Simulation summary

Task: estimate the r2SCAN+U result for Ag2NiF4 (Pbam).
Answer: mean on site force constant (Ag) 62 N/m, mean on site force constant (Ni) 238 N/m and mean on site force constant (F) 93 N/m

Q: What does DFT (r2SCAN) give for InGa2N3 (Cmc21)?
A: The mean on site force constant (In) is 248 N/m, the mean on site force constant (Ga) is 290 N/m and the mean on site force constant (N) is 277 N/m.

Q: What does DFT (r2SCAN) give for H₇K₂O₉P₃ (P-1, No. 2)?
A: The mean on site force constant (K) is 38 N/m, the mean on site force constant (H) is 175 N/m, the mean on site force constant (P) is 999 N/m and the mean on site force constant (O) is 390 N/m.

Task: estimate the r2SCAN+rVV10 result for Ba2Zr3S8 (C2/m).
Answer: mean on site force constant (Ba) 79 N/m, mean on site force constant (Zr) 168 N/m and mean on site force constant (S) 112 N/m

Task: estimate the DFT (r2SCAN) result for BiCa₂O₆Zr (R3, No. 146).
Answer: mean on site force constant (Ca) 130 N/m, mean on site force constant (Bi) 266 N/m, mean on site force constant (Zr) 300 N/m and mean on site force constant (O) 135 N/m

Task: estimate the DFT (r2SCAN) result for cadmium silicon phosphide chalcopyrite.
Answer: mean on site force constant (Cd) 96 N/m, mean on site force constant (Si) 236 N/m and mean on site force constant (P) 192 N/m

Task: estimate the DFT (r2SCAN) result for CaO₁₂Pt₂Sr₇ (R32, No. 155).
Answer: mean on site force constant (Sr) 126 N/m, mean on site force constant (Ca) 172 N/m, mean on site force constant (Pt) 627 N/m and mean on site force constant (O) 157 N/m

Task: estimate the DFT (r2SCAN) result for GeO₈Ti₃ (C222, No. 21).
Answer: mean on site force constant (Ti) 351 N/m, mean on site force constant (Ge) 379 N/m and mean on site force constant (O) 236 N/m

Q: What does r2SCAN+rVV10 give for Ba2CaAl2As4 (C2/m)?
A: The mean on site force constant (Ba) is 58 N/m, the mean on site force constant (Ca) is 82 N/m, the mean on site force constant (Al) is 128 N/m and the mean on site force constant (As) is 109 N/m.

Q: What does r2SCAN+U give for Fe₁₁O₁₂ (P-1, No. 2)?
A: The mean on site force constant (Fe) is 163 N/m and the mean on site force constant (O) is 151 N/m.

Task: estimate the r2SCAN+rVV10 result for magnesium selenide (R3m, No. 160).
Answer: mean on site force constant (Mg) 100 N/m and mean on site force constant (Se) 112 N/m

Task: estimate the DFT (r2SCAN) result for gallium fluoride (Cmcm, No. 63).
Answer: mean on site force constant (Ga) 367 N/m and mean on site force constant (F) 155 N/m

Q: What does DFT (r2SCAN) give for Cs2SrPuO6 (Fm-3m)?
A: The mean on site force constant (Cs) is 51 N/m, the mean on site force constant (Sr) is 89 N/m, the mean on site force constant (Pu) is 910 N/m and the mean on site force constant (O) is 132 N/m.

Q: What does r2SCAN+rVV10 give for Ba2ZnAsN (P21/m)?
A: The mean on site force constant (Ba) is 75 N/m, the mean on site force constant (Zn) is 130 N/m, the mean on site force constant (As) is 87 N/m and the mean on site force constant (N) is 113 N/m.

Q: What does DFT (r2SCAN) give for L12 FePd₃ (Pm-3m, No. 221)?
A: The mean on site force constant (Fe) is 86 N/m and the mean on site force constant (Pd) is 147 N/m.

Q: What does r2SCAN+rVV10 give for ordered Mg₀.₅Zn₀.₅Te (Pna2₁, No. 33)?
A: The mean on site force constant (Mg) is 82 N/m, the mean on site force constant (Zn) is 83 N/m and the mean on site force constant (Te) is 108 N/m.

Q: What does r2SCAN+rVV10 give for AgLaS₃Sr (Pnma, No. 62)?
A: The mean on site force constant (Ag) is 75 N/m, the mean on site force constant (Sr) is 59 N/m, the mean on site force constant (La) is 124 N/m and the mean on site force constant (S) is 94 N/m.

Task: estimate the DFT (r2SCAN) result for thorium(IV) nitride (R-3m, No. 166).
Answer: mean on site force constant (Th) 256 N/m and mean on site force constant (N) 141 N/m

Q: What does DFT (r2SCAN) give for AsLaS (Pnma, No. 62)?
A: The mean on site force constant (La) is 127 N/m, the mean on site force constant (As) is 96 N/m and the mean on site force constant (S) is 97 N/m.

Q: What does r2SCAN+U give for F₆Ga₂Mn (C2/c, No. 15)?
A: The mean on site force constant (Mn) is 169 N/m, the mean on site force constant (Ga) is 314 N/m and the mean on site force constant (F) is 126 N/m.

Task: estimate the DFT (r2SCAN) result for Al₂FeSSe₃ (P1, No. 1).
Answer: mean on site force constant (Fe) 111 N/m, mean on site force constant (Al) 177 N/m, mean on site force constant (Se) 135 N/m and mean on site force constant (S) 146 N/m

Q: What does DFT (r2SCAN) give for Ho2SiO5 (P21/c)?
A: The mean on site force constant (Ho) is 242 N/m, the mean on site force constant (Si) is 746 N/m and the mean on site force constant (O) is 269 N/m.

Task: estimate the r2SCAN+rVV10 result for At₂Sn₂Te (R-3m, No. 166).
Answer: mean on site force constant (Sn) 43 N/m, mean on site force constant (Te) 61 N/m and mean on site force constant (At) 38 N/m

Task: estimate the DFT (r2SCAN) result for magnesium metaborate (C2/c, No. 15).
Answer: mean on site force constant (Mg) 164 N/m, mean on site force constant (B) 513 N/m and mean on site force constant (O) 392 N/m

Q: What does DFT (r2SCAN) give for AgBi₂O₆Rh (R3, No. 146)?
A: The mean on site force constant (Ag) is 65 N/m, the mean on site force constant (Bi) is 211 N/m, the mean on site force constant (Rh) is 533 N/m and the mean on site force constant (O) is 144 N/m.

Q: What does r2SCAN+U give for SrW2O6 (C2/m)?
A: The mean on site force constant (Sr) is 90 N/m, the mean on site force constant (W) is 563 N/m and the mean on site force constant (O) is 233 N/m.

Q: What does DFT (r2SCAN) give for Co₄Fe₃Ge₂ (P-3m1, No. 164)?
A: The mean on site force constant (Fe) is 170 N/m, the mean on site force constant (Co) is 166 N/m and the mean on site force constant (Ge) is 166 N/m.

Q: What does DFT (r2SCAN) give for O₆PtRuSr₂ (C2/m, No. 12)?
A: The mean on site force constant (Sr) is 105 N/m, the mean on site force constant (Pt) is 429 N/m, the mean on site force constant (Ru) is 489 N/m and the mean on site force constant (O) is 195 N/m.

Task: estimate the r2SCAN+rVV10 result for C₇H₃N₂NaO₆ (P3₁21, No. 152).
Answer: mean on site force constant (Na) 61 N/m, mean on site force constant (C) 792 N/m, mean on site force constant (O) 415 N/m, mean on site force constant (N) 908 N/m and mean on site force constant (H) 231 N/m

Q: What does r2SCAN+rVV10 give for K2GeSe3 (P-1)?
A: The mean on site force constant (K) is 27 N/m, the mean on site force constant (Ge) is 218 N/m and the mean on site force constant (Se) is 99 N/m.

Q: What does DFT (r2SCAN) give for B1 rubidium fluoride?
A: The mean on site force constant (Rb) is 43 N/m and the mean on site force constant (F) is 36 N/m.